Compound; Symmetry; Case; Functional; Result
V2SiO4; Imma, no. 74; -; r²SCAN; "maximum magnetic moment on an individual atom 2.11 μB; volume magnetization μ_0M 0.00 T; energy gain of the FM state over the most stable alternative spin configuration -350 meV per magnetic atom"
K4NpPu3S8; R-3m; -; r2SCAN+rVV10; "E above hull 0.0 meV atom⁻¹; cohesive energy of the solid 4.74 eV/atom; density ρ 5.34 g/cm³; formation energy with SOC -1.928 eV/atom"
Zn(NO2)F3; P63/m, no. 176; -; BSE on r2SCAN; "X-ray linear dichroism (XLD) at the nitrogen K edge 23.24 Mb; redshift of the first nitrogen K-edge peak from the conduction band onset by the Bethe-Salpeter equation 8.9 eV"
Mg3Sn3Se2Te4; C2/m, no. 12; +3% [001] uniaxial strain, lateral dimensions fixed; SOGGA11; "E_strained − E_unstrained 5.772 meV atom⁻¹; uniaxial tensile stress (negative in compression) 2.397 GPa"
Tl3BiNp2S6; C2/m, no. 12; -; r2SCAN+rVV10; spacing between the uppermost valence band and the next one of like spin 0.23 eV
CaCu2GaAl; Imm2; -; r²SCAN; "width of the hyperbolic frequency range 0.00 eV; mean interband ε″ (800–2500 nm) 23"
Tl2CdPuSe4; P2/m, no. 10; -; HSE06; calculated energy band gap 0.4 eV
AmI2 (americium(II) iodide); P21/c, no. 14; at a temperature of 300 K; r2SCAN+rVV10; "κ_lat 0.64 W/m·K; isotopically pure κ_ph 0.64 W/m·K; κ_ph with boundary scattering for 100 nm grains 0.52 W/m·K; phonon thermal diffusivity 0.61 mm²/s; isochoric heat capacity Cv 1.05 MJ/(m³ K); anharmonic phonon linewidth as a percentage of phonon frequency (weighted by heat capacity) 3.4"
Y12Ni6Ag; Im-3, no. 204; -; r²SCAN; "volume magnetization μ_0M 0.090 T; spin polarization of the density of states at the Fermi level -19 %"
CaGeO2(OH)2; Cc, no. 9; -; r²SCAN; "E above hull 0.0 meV atom⁻¹; cohesive energy of the solid 4.73 eV/atom; density ρ 3.55 g/cm³"
GaRhF6; R-3, no. 148; at a temperature of 300 K; r²SCAN; "κ_lat 17 W/m·K; isotopically pure κ_ph 17 W/m·K; κ_ph with boundary scattering for 100 nm grains 11 W/m·K; phonon thermal diffusivity 6.1 mm²/s; isochoric heat capacity Cv 2.86 MJ/(m³ K); anharmonic phonon linewidth as a percentage of phonon frequency (weighted by heat capacity) 1.7"
BaPdAuGe2; P4/nmm, no. 129; -; r²SCAN; "mean Bader charge on barium atoms 1.28 e; mean Bader charge on palladium atoms -0.69 e; mean Bader charge on gold atoms -0.63 e; mean Bader charge on germanium atoms 0.02 e"